Computed values

r2SCAN+rVV10 predicts that triclinic C14H14CuN4O8 (space group P-1, triclinic) has a Cu magnetic moment of 0.66 μ_B.